Computed values

r2SCAN gives Sc4NCl6 (Pbam) a 450 nm reflectance of 13 %, a 550 nm reflectance of 37 %, a 633 nm reflectance of 29 % and a 650 nm reflectance of 28 %.

r2SCAN predicts that tetragonal ScTi2Nb (P4/mmm) has an abs. cross section per particle volume (small sphere in water, 400–700 nm) of 15 μm²/μm³ and an abs. cross section per particle volume (small sphere in water, 700–1350 nm) of 5.5 μm²/μm³.

r2SCAN gives GdZnPO (R-3m) (at 300 K) a 50% thermal conductivity accumulation frequency at 100 nm grain size of 78 cm⁻¹ and a 90% thermal conductivity accumulation frequency at 100 nm grain size of 137 cm⁻¹.

r2SCAN predicts that trigonal La4Ta4W5O27 (P-3c1) has a theoretical density of 8.07 g/cc, an E_hull (compound itself excluded from the hull) of 100 meV/atom, a cohesive energy (E_coh) of 6.99 eV per atom and a DOS(EF) of 0.27 per eV per atom.

PBEsol gives BaAgBiS3 (P21/m) a ΔEf of -0.93 eV per atom.

r2SCAN+rVV10 gives EuAcS2 (P4/mmm) a DOS at the Fermi level (SOC included) of 0.33 per eV per atom.

r2SCAN predicts that hexagonal CaRh3GaSi (P-6m2) has a D(EF) of 0.43 per eV per atom.

r2SCAN predicts that Pt3CuZn6 (P21/m) has a NN Cu–Zn separation of 2.55 Å and a NN Pt–Zn separation of 2.57 Å.